With r2SCAN, we obtain for F4PdRb2 (P4/mmm) a unit cell volume of 146.0 Å³ and a number of atoms in the cell of 7.